Computed values

According to r2SCAN on a learned potential's paths, migration of the La vacancy in lanthanum yttrium oxide (La$_3$YO$_6$) (R$\bar{3}$, rhombohedral) (ion charge: 3, path: the easiest) has a migration barrier via the ion's own sites only of 2.08 eV.